Calculated properties

r²SCAN predicts that Rb$_2$NaReO$_4$ in I$\bar{4}$ has an E above hull of 36 meV per atom, a crystal binding energy relative to isolated atoms of 4.49 eV atom⁻¹, a density of 4.97 g/cc and a DFT+SOC formation energy of -1.798 eV atom⁻¹.

r²SCAN predicts that TlPu$_2$F$_7$ in Cmmm has an E above hull of 108 meV per atom, a crystal binding energy relative to isolated atoms of 5.09 eV atom⁻¹, a density of 6.92 g/cc and a DFT+SOC formation energy of -3.577 eV atom⁻¹.

r²SCAN predicts that CsH$_3$ in Cmcm has an E above hull of 19 meV per atom, a crystal binding energy relative to isolated atoms of 2.03 eV atom⁻¹ and a density of 2.73 g/cc.

r2SCAN+rVV10 gives PbPdCl4 in I-4m2 an E above hull of 69 meV per atom, a crystal binding energy relative to isolated atoms of 3.15 eV atom⁻¹, a density of 4.58 g/cc and a DFT+SOC formation energy of -0.965 eV atom⁻¹.

r2SCAN+rVV10 predicts that PdCr(NH3)4O4 in I41/amd has an E above hull of 60 meV per atom, a crystal binding energy relative to isolated atoms of 3.79 eV atom⁻¹ and a density of 2.42 g/cc.

r²SCAN gives AgCu$_2$VSe$_4$ in P$\bar{4}$2m an E above hull of 0.0 meV per atom, a crystal binding energy relative to isolated atoms of 3.70 eV atom⁻¹ and a density of 5.21 g/cc.

r²SCAN predicts that Li$_{10}$PbSi$_2$O$_{10}$ in C2/m has an E above hull of 2 meV per atom, a crystal binding energy relative to isolated atoms of 4.81 eV atom⁻¹, a density of 3.61 g/cc and a DFT+SOC formation energy of -2.354 eV atom⁻¹.

Experimentally, CoSO4 (phase not stated) has a density of 3.71 g/cm³ (given as specific gravity). r2SCAN+U gives CoSO4 in Pmn21 an E above hull of 38 meV per atom and a density of 3.96 g/cc.

As measured, CrF4 (amorphous) has a density of 2.89 g/cm³. r2SCAN+U+rVV10 predicts that CrF$_4$ in P2$_1$/c has an E above hull of 40 meV per atom and a density of 3.69 g/cc.

r2SCAN+rVV10 gives TlRhBr$_6$ in C2/m an E above hull of 68 meV per atom, a crystal binding energy relative to isolated atoms of 2.64 eV atom⁻¹, a density of 4.93 g/cc and a DFT+SOC formation energy of -0.491 eV atom⁻¹.

r2SCAN+U gives NaCo2CrF8 in Cmmm an E above hull of 24 meV per atom and a density of 4.00 g/cc.

r²SCAN predicts that KTlHg$_2$F$_8$ in P2/m has an E above hull of 32 meV per atom, a crystal binding energy relative to isolated atoms of 2.89 eV atom⁻¹, a density of 7.17 g/cc and a DFT+SOC formation energy of -1.963 eV atom⁻¹.

r2SCAN+U predicts that Cu3Co3Te2O16 in P1 (remark: One compound that might be among its lowest competing phases, Cu5Co19O32 (structure by analogy, space group R3m, with 56 atoms in its primitive cell), went uncalculated, so the energy above the hull may be too low) has an E above hull of 134 meV per atom.

r²SCAN gives Ga$_2$Si$_2$O$_7$ in C2/m an E above hull of 60 meV per atom, a crystal binding energy relative to isolated atoms of 5.71 eV atom⁻¹ and a density of 4.47 g/cc.

r²SCAN gives Rb$_3$KTl$_2$H$_6$ in P$\bar{3}$m1 an E above hull of 0.0 meV per atom, a crystal binding energy relative to isolated atoms of 1.96 eV atom⁻¹, a density of 4.26 g/cc and a DFT+SOC formation energy of -0.184 eV atom⁻¹.

r2SCAN+rVV10 predicts that Fr$_4$As$_2$O$_5$ in Cm has an E above hull of 50 meV per atom, a density of 6.54 g/cc and a DFT+SOC formation energy of -1.675 eV atom⁻¹.